crystal & symmetry & method & result \\
\hline
intermetallic Zn5Pb & R32 & SevenNet-0 (machine-learned potential) & unit cell volume (hexagonal axes) 361.1 Å³; number of atoms in the cell 18 \\
MnNi4Si4Ge2 & C2 & DFT (PBEsol) & unit cell volume (Z = 2) 299.1 Å³; volume per atom 13.59 Å³ \\